DFT results

Crystal  Space group  Theory  Remark  Result
cerium gallate (CeGaO3)  #167  PBEsol  -  volume of the unit cell (hexagonal axes, Z = 6) 345.5 Å³
tetragonal molybdenum digermanide  -  r²SCAN+SOC  -  volume of the unit cell 90.24 Å³; number of atoms in the cell 6
KFe2S2 (potassium iron sulfide)  #139  r²SCAN+rVV10  -  volume of the unit cell 188.7 Å³; number of formula units Z 2
HfTi2O6 (hafnium titanium oxide)  #13  r2SCAN  -  volume of the unit cell (36 atoms) 382.0 Å³; volume per atom 10.61 Å³
K2TcOF4  #123  HSE06  -  volume of the unit cell 140.7 Å³; number of atoms in the cell 8
B5P4Sb  Imm2  GFN1-xTB (tight binding)  -  volume of the unit cell (Z = 2) 254.9 Å³; volume per atom 12.75 Å³
In2SnTe (indium tin telluride)  #160  r²SCAN+rVV10  -  volume of the unit cell (hexagonal axes) 432.4 Å³; number of atoms in the cell 12
Sc-Co compound Sc5Co2  #15  r2SCAN  -  volume of the unit cell (Z = 4) 549.9 Å³; volume per atom 19.64 Å³
ordered LiIn0.5Ga0.5S2  #82  HSEsol  -  volume of the unit cell (16 atoms) 335.0 Å³; volume per atom 20.94 Å³
Ca2CdN2 (calcium cadmium nitride)  #139  r2SCAN  -  volume of the unit cell (Z = 2) 171.3 Å³
CsBaAsP6  P21  PBEsol  -  volume of the unit cell 544.9 Å³; number of formula units Z 2
Pt6InGe (platinum indium germanide)  #121  PBEsol  -  volume of the unit cell (16 atoms) 248.2 Å³
Zn-Ga-Sn compound ZnGaSn  #69  HSE06  doubtful: it relaxed to a cell whose proportions differ from the given one's by over 8%  volume of the unit cell 504.0 Å³; number of atoms in the cell 24
C4N5Te3  #2  optPBE-vdW  -  volume of the unit cell (Z = 2) 416.4 Å³; volume per atom 17.35 Å³
TiMoSi4 (titanium molybdenum silicide)  #22  PET-MAD-S 1.6 (machine-learned potential)  -  volume of the unit cell (Z = 4) 323.3 Å³; volume per atom 13.47 Å³
NaPbOCl  P4/nmm  r²SCAN+rVV10  -  volume of the unit cell 206.4 Å³; number of formula units Z 2